Simulation summary

Calculations on a Mg-on-Cu antisite defect in Cu2MgSiTe4 (space group No. 121) (growth conditions most conducive to defect formation) with r2SCAN+rVV10 with HSE06 band edges (remark: further charges may be stable) yield an energy of formation for net charge +1 with the electron chemical potential at the VBM of 0.07 eV.

Calculations on As-site Si in Ti2RhIrAs2 (space group No. 6) (1b site (0.62, 0.5, 0.38), under growth conditions most favorable to the defect) with r2SCAN with HSE06 band edges yield an energy of formation for net charge 0 with the electron chemical potential at the VBM of 0.76 eV and an energy of formation for net charge -1 with the electron chemical potential at the VBM of 0.78 eV.

Calculations on Cd-site Eu in Cd4Te3Se (space group No. 160) (3a site (0, 0, 0.74), most favorable growth conditions for the defect) with r2SCAN+rVV10 with HSE06 band edges (remark: further charges may be stable) yield an energy of formation for net charge 0 with the electron chemical potential at the VBM of 1.59 eV and an energy of formation for net charge -1 with the electron chemical potential at the VBM of 3.77 eV.

With r2SCAN with HSE06 band edges, we obtain for O vacancy in tetragonal WO3 (space group P4/ncc) (site 4c at 0.25 0.25 0.5, in the growth that favours it most) (remark: further charges may be stable; The perfect crystal gains by a distortion that a defect or a carrier set off in the larger supercell, so it is probably unstable at 0 K, and these numbers are for the undistorted form) an energy of formation for net charge +2 with the electron chemical potential at the VBM of -4.57 eV, an energy of formation for net charge +1 with the electron chemical potential at the VBM of -2.23 eV and an energy of formation for net charge 0 with the electron chemical potential at the VBM of 0.12 eV.

Calculations on I-site F in HfI4 (space group No. 15) (8f site at (0.05, 0.37, 0.12), most favorable growth conditions for the defect) with r2SCAN+rVV10 with HSE06 band edges yield an energy of formation for net charge 0 with the electron chemical potential at the VBM of 0.53 eV.

Calculations on a P vacancy in Sr2ZnBiP (space group No. 11) (growth conditions most conducive to defect formation) with r2SCAN+rVV10 with HSE06 band edges (remark: further charges may be stable) yield an energy of formation for net charge +2 with the electron chemical potential at the VBM of 1.45 eV, an energy of formation for net charge +1 with the electron chemical potential at the VBM of 0.90 eV and an energy of formation for net charge 0 with the electron chemical potential at the VBM of 1.72 eV.

Calculations on Zn on Al's site in CuZn2AlS4 (space group I-42m) (in the growth that favours it most) with r2SCAN with HSE06 band edges (remark: further charges may be stable) yield an energy of formation for net charge 0 with the electron chemical potential at the VBM of 0.83 eV and an energy of formation for net charge -1 with the electron chemical potential at the VBM of 1.38 eV.

Calculations on O-site P in wurtzite ZnO (space group No. 186) (growth conditions most conducive to defect formation) with r2SCAN with HSE06 band edges yield an energy of formation for net charge 0 with the electron chemical potential at the VBM of 2.72 eV and an energy of formation for net charge -1 with the electron chemical potential at the VBM of 4.58 eV.

Calculations on interstitial H in Ca3VN3 (space group No. 63) (growth conditions most conducive to defect formation) with r2SCAN with HSE06 band edges yield an energy of formation for net charge +1 with the electron chemical potential at the VBM of -0.14 eV, an energy of formation for net charge 0 with the electron chemical potential at the VBM of 0.79 eV and an energy of formation for net charge -1 with the electron chemical potential at the VBM of 2.68 eV.

Calculations on Be-site Al in Ag2BeSiSe4 (space group No. 82) (growth conditions most conducive to defect formation) with r2SCAN with HSE06 band edges yield an energy of formation for net charge +1 with the electron chemical potential at the VBM of -0.65 eV, an energy of formation for net charge 0 with the electron chemical potential at the VBM of 1.76 eV and an energy of formation for net charge -1 with the electron chemical potential at the VBM of 4.24 eV.

Calculations on an Ag self-interstitial in tetragonal AgInSe2 (growth conditions most conducive to defect formation) with r2SCAN+rVV10 with HSE06 band edges yield an energy of formation for net charge +1 with the electron chemical potential at the VBM of 0.16 eV and an energy of formation for net charge 0 with the electron chemical potential at the VBM of 1.08 eV.

With r2SCAN with HSE06 band edges, we obtain for a Hg self-interstitial in HgCd2O3 (space group No. 166) (in equilibrium with the host's decomposition products) (remark: further charges may be stable) an energy of formation for net charge +1 with the electron chemical potential at the VBM of 2.17 eV and an energy of formation for net charge 0 with the electron chemical potential at the VBM of 3.23 eV.

Calculations on Zn-site Nd in Zn2Sn2AsP3 (space group No. 5) (growth conditions most conducive to defect formation) with r2SCAN with HSE06 band edges yield an energy of formation for net charge +1 with the electron chemical potential at the VBM of 1.66 eV, an energy of formation for net charge 0 with the electron chemical potential at the VBM of 3.04 eV and an energy of formation for net charge -1 with the electron chemical potential at the VBM of 4.74 eV.

Calculations on P on Si's site in Hg2GeSiAs4 (space group I-4) (in the growth that favours it most) with r2SCAN+rVV10 with HSE06 band edges yield an energy of formation for net charge +1 with the electron chemical potential at the VBM of 0.48 eV and an energy of formation for net charge 0 with the electron chemical potential at the VBM of 0.57 eV.

With r2SCAN+rVV10 with HSE06 band edges, we obtain for a Bi-on-O antisite defect in Ba4Bi2O (space group No. 107) (growth conditions most conducive to defect formation) (remark: further charges may be stable) an energy of formation for net charge 0 with the electron chemical potential at the VBM of 2.79 eV and an energy of formation for net charge -1 with the electron chemical potential at the VBM of 4.33 eV.

Calculations on C on O's site in monoclinic ZrO2 (space group P21/c) (site 4e at 0.05 0.76 0.02, in the growth that favours it most) with r2SCAN with HSE06 band edges yield an energy of formation for net charge +4 with the electron chemical potential at the VBM of -6.20 eV, an energy of formation for net charge +3 with the electron chemical potential at the VBM of -3.86 eV, an energy of formation for net charge +1 with the electron chemical potential at the VBM of 1.65 eV, an energy of formation for net charge 0 with the electron chemical potential at the VBM of 4.46 eV, an energy of formation for net charge -1 with the electron chemical potential at the VBM of 7.24 eV and an energy of formation for net charge -2 with the electron chemical potential at the VBM of 10.07 eV.

Calculations on a Ca vacancy in CaMgSi (space group No. 62) (growth conditions most conducive to defect formation) with r2SCAN with HSE06 band edges yield an energy of formation for net charge 0 with the electron chemical potential at the VBM of 1.57 eV, an energy of formation for net charge -1 with the electron chemical potential at the VBM of 1.58 eV and an energy of formation for net charge -2 with the electron chemical potential at the VBM of 1.61 eV.

Calculations on Sb-site Te in BaSb2B2O7 (space group No. 155) (growth conditions most conducive to defect formation) with r2SCAN with HSE06 band edges yield an energy of formation for net charge +1 with the electron chemical potential at the VBM of -0.33 eV and an energy of formation for net charge -1 with the electron chemical potential at the VBM of 5.43 eV.

With r2SCAN with HSE06 band edges, we obtain for Ca-site Nd in Li2CaGeO4 (space group No. 121) (growth conditions most conducive to defect formation) an energy of formation for net charge +1 with the electron chemical potential at the VBM of -3.50 eV and an energy of formation for net charge -1 with the electron chemical potential at the VBM of 6.97 eV.

With r2SCAN+rVV10 with HSE06 band edges, we obtain for Sc-site Co in Sc3GaTe6 (space group No. 36) (8b site (0.18, 0.4, 0.11), under growth conditions most favorable to the defect) an energy of formation for net charge +2 with the electron chemical potential at the VBM of 1.51 eV, an energy of formation for net charge 0 with the electron chemical potential at the VBM of 1.22 eV, an energy of formation for net charge -1 with the electron chemical potential at the VBM of 1.32 eV and an energy of formation for net charge -2 with the electron chemical potential at the VBM of 2.87 eV.

With r2SCAN with HSE06 band edges, we obtain for Hf-site Al in Er2HfS5 (space group No. 62) (growth conditions most conducive to defect formation) (remark: further charges may be stable) an energy of formation for net charge +1 with the electron chemical potential at the VBM of 0.23 eV and an energy of formation for net charge -1 with the electron chemical potential at the VBM of 1.81 eV.

With r2SCAN with HSE06 band edges, we obtain for F on O's site in LaCuOSe (space group P4/nmm) (in the growth that favours it most) (remark: further charges may be stable) an energy of formation for net charge +1 with the electron chemical potential at the VBM of -0.58 eV and an energy of formation for net charge 0 with the electron chemical potential at the VBM of 2.11 eV.

Calculations on F on Se's site in Ge2SeS (space group P21/m) (in the growth that favours it most) with r2SCAN+rVV10 with HSE06 band edges yield an energy of formation for net charge +1 with the electron chemical potential at the VBM of 0.44 eV and an energy of formation for net charge -1 with the electron chemical potential at the VBM of 2.32 eV.

With r2SCAN with HSE06 band edges, we obtain for Mo vacancy in Bi10Mo3O24 (space group C2) (site 4c at 0.13 0.96 0.93, in the growth that favours it most) (remark: further charges may be stable; From another starting structure this defect rearranged the whole cell, so a lower form exists, its energies are upper limits, and its levels may be wrong) an energy of formation for net charge +1 with the electron chemical potential at the VBM of 3.66 eV, an energy of formation for net charge 0 with the electron chemical potential at the VBM of 5.11 eV, an energy of formation for net charge -1 with the electron chemical potential at the VBM of 6.54 eV, an energy of formation for net charge -2 with the electron chemical potential at the VBM of 8.07 eV, an energy of formation for net charge -3 with the electron chemical potential at the VBM of 9.99 eV and an energy of formation for net charge -4 with the electron chemical potential at the VBM of 12.15 eV.

Calculations on interstitial Cu in bixbyite In2O3 (space group No. 206) (growth conditions most conducive to defect formation) with r2SCAN with HSE06 band edges yield an energy of formation for net charge 0 with the electron chemical potential at the VBM of 2.68 eV.

With r2SCAN with HSE06 band edges, we obtain for La-site Tb in scheelite-type LaAsO4 (growth conditions most conducive to defect formation) (remark: further charges may be stable) an energy of formation for net charge 0 with the electron chemical potential at the VBM of 0.33 eV.

Calculations on Ge-site Ga in Ge8Se7S (space group No. 2) (2i site, fractional coordinates 0.35, 0.46, 0.12, growth regime where this defect forms most readily) with r2SCAN+rVV10 with HSE06 band edges yield an energy of formation for net charge +1 with the electron chemical potential at the VBM of 0.91 eV, an energy of formation for net charge 0 with the electron chemical potential at the VBM of 1.20 eV and an energy of formation for net charge -1 with the electron chemical potential at the VBM of 1.62 eV.

Calculations on Sr-site La in Sr2CaMoO6 (space group No. 14) (growth conditions most conducive to defect formation) with r2SCAN with HSE06 band edges (remark: further charges may be stable; Its formation energy is below zero at every Fermi level, so either the crystal takes up this defect in bulk, or a competing phase that would limit it isn't listed) yield an energy of formation for net charge +1 with the electron chemical potential at the VBM of -3.37 eV and an energy of formation for net charge 0 with the electron chemical potential at the VBM of -0.27 eV.

With r2SCAN with HSE06 band edges, we obtain for O vacancy in Ca6HfO8 (space group Fm-3m) (site 24e at 0.22 0 0, in the growth that favours it most) (remark: further charges may be stable) an energy of formation for net charge +2 with the electron chemical potential at the VBM of -5.68 eV, an energy of formation for net charge +1 with the electron chemical potential at the VBM of -2.93 eV and an energy of formation for net charge 0 with the electron chemical potential at the VBM of 1.29 eV.

With r2SCAN with HSE06 band edges, we obtain for interstitial H in AgCoO2 (space group No. 194) (growth conditions most conducive to defect formation) (remark: further charges may be stable) an energy of formation for net charge +1 with the electron chemical potential at the VBM of 0.37 eV and an energy of formation for net charge 0 with the electron chemical potential at the VBM of 2.44 eV.

With r2SCAN with HSE06 band edges, we obtain for O vacancy in Mg3ZnO4 (space group Cm) (site 2a at 0.3 0 0.3, in the growth that favours it most) (remark: further charges may be stable) an energy of formation for net charge +2 with the electron chemical potential at the VBM of -2.65 eV, an energy of formation for net charge +1 with the electron chemical potential at the VBM of -0.44 eV and an energy of formation for net charge 0 with the electron chemical potential at the VBM of 1.87 eV.

With r2SCAN with HSE06 band edges, we obtain for In-site Mg in CuIn2PS2 (space group No. 119) (growth conditions most conducive to defect formation) an energy of formation for net charge 0 with the electron chemical potential at the VBM of 1.52 eV and an energy of formation for net charge -1 with the electron chemical potential at the VBM of 1.57 eV.